Computed values

formula  functional  remark  high-frequency dielectric constant  ε_s
a-Ge0.28Te0.17Se0.55  r2SCAN+rVV10  a learned potential made the glass  7.63  12.0
a-Ge0.32As0.12Te0.28Se0.28  r2SCAN+rVV10  a learned potential made the glass  11.5  18.9
a-AlMgOxNy (Al:Mg = 68:32, O:N = 83:17)  r2SCAN+rVV10  a learned potential made the glass  2.99  9.51
a-SiAlOxNy (Si:Al = 64:36, O:N = 48:52)  r2SCAN+rVV10  a learned potential made the glass  3.36  8.02
a-Sb0.5Se0.25Te0.25  r2SCAN+rVV10  a learned potential made the glass  17.2  59.9
amorphous La69Hf18Si13 oxide  r2SCAN+rVV10  a learned potential made the glass  4.05  22.6
a-Sn0.46In0.27Al0.16Zn0.11O1.675  r2SCAN+rVV10  a learned potential made the glass  4.14  15.2
amorphous Hf75Lu25 oxide  r2SCAN+rVV10  a learned potential made the glass  4.21  19.7
a-Te0.6Ge0.2In0.2  r2SCAN+rVV10  a learned potential made the glass  15.9  29.2
a-Hf0.36Al0.33Si0.31O1.835  r2SCAN+rVV10  a learned potential made the glass  3.10  9.91
a-Ag0.05Sb0.45Se0.5  r2SCAN+rVV10  a learned potential made the glass  13.6  32.5
a-In0.39Zn0.36Sn0.25O1.45  r2SCAN+rVV10  a learned potential made the glass  4.45  16.5